Crystal & Space group & Method & Result \\
\hline
Mg$_{2}$Pd$_{4}$Pt$_{2}$B & I4/mmm & PET-OMat-S (machine-learned potential) & volume of the conventional unit cell 268.1 Å³; number of atoms in the cell 18 \\
tetragonal perovskite PbTiO$_{3}$ & - & MACE-MPA-0+D3(BJ) (machine-learned potential) & volume of the conventional unit cell 64.81 Å³; number of atoms in the cell 5 \\
Ti$_{3}$Mo$_{4}$ & I4/mmm & EAM (force field) & volume of the conventional unit cell (14 atoms) 227.7 Å³ \\
Ga3BN4 & Cm & PET-OMAD-S (machine-learned potential) & volume of the conventional unit cell (Z = 2) 158.5 Å³; volume per atom 9.906 Å³ \\
K$_{2}$FeP$_{2}$O$_{7}$ & P$\bar{4}$2$_{1}$m & r²SCAN+U & volume of the conventional unit cell 363.1 Å³; number of atoms in the cell 24; volume per atom 15.13 Å³ \\
ZnO & - & PET-OMAD-S (machine-learned potential) & volume of the conventional unit cell (Z = 2) 47.24 Å³ \\
NaBC & P6$_{3}$/mmc & r2SCAN & volume of the conventional unit cell 56.58 Å³; number of formula units Z 2 \\
HfMoO6Sn & No. 102 & r2SCAN & volume of the conventional unit cell 217.6 Å³; number of atoms in the cell 18; volume per atom 12.09 Å³ \\
Sc$_{2}$AlIn$_{3}$N$_{6}$ & C2/m & PET-MAD-S 1.6 (machine-learned potential) & volume of the conventional unit cell 274.0 Å³; number of atoms in the cell 24; volume per atom 11.42 Å³ \\
NbSiC$_{2}$ & R3m & PBE & volume of the conventional unit cell (hexagonal axes) 148.7 Å³; number of atoms in the cell 12; volume per atom 12.39 Å³ \\
L11 PtCu & R$\bar{3}$m & MEAM (force field) & volume of the conventional unit cell (hexagonal axes) 82.91 Å³; number of formula units Z 3 \\
CsTi2Ta2Ru7Sb6 & I-4m2 & optB86b-vdW & volume of the conventional unit cell 744.8 Å³; number of formula units Z 2 \\
rock-salt ZrN & Fm-3m & PBE & volume of the conventional unit cell (Z = 4) 97.10 Å³ \\
Sn2Pb9Si & P3m1 & HISS & volume of the conventional unit cell (Z = 1) 452.2 Å³ \\
YSc$_{2}$AlN$_{4}$ & Cm & PET-MAD-S 1.6 (machine-learned potential) & volume of the conventional unit cell 185.2 Å³; number of formula units Z 2 \\
LiFeSe2 & R-3m & SevenNet-0 (machine-learned potential) & volume of the conventional unit cell (hexagonal axes) 212.5 Å³; number of formula units Z 3; volume per atom 17.71 Å³ \\
LaLu$_{5}$Bi$_{2}$O$_{6}$ & Cm & PBEsol & volume of the conventional unit cell 505.8 Å³; number of atoms in the cell 28; volume per atom 18.06 Å³ \\
Hf$_{4}$ZrC$_{2}$N$_{3}$ & Imm2 & PBE & volume of the conventional unit cell 242.4 Å³; number of atoms in the cell 20 \\
BiPd$_{2}$O$_{4}$ & P4$_{2}$/mmc & PBE & volume of the conventional unit cell 199.4 Å³; number of atoms in the cell 14 \\
C$_{8}$H$_{10}$O$_{5}$ & P2$_{1}$ & r²SCAN+rVV10 & volume of the conventional unit cell (Z = 2) 379.0 Å³ \\
SnSi$_{3}$Ge$_{4}$ & P$\bar{4}$3m & LDA & volume of the conventional unit cell 179.6 Å³; number of formula units Z 1 \\
Pt5AlTe2 & I4/mmm & r²SCAN+D4 & volume of the conventional unit cell 311.2 Å³; number of atoms in the cell 16 \\
Cs$_{6}$AgAuO$_{2}$ & P$\bar{6}$m2 & r2SCAN & volume of the conventional unit cell (Z = 1) 390.8 Å³ \\
La$_{8}$Si$_{7}$Ge & Cm & PET-MAD-S 1.6 (machine-learned potential) & volume of the conventional unit cell 821.5 Å³; number of formula units Z 2 \\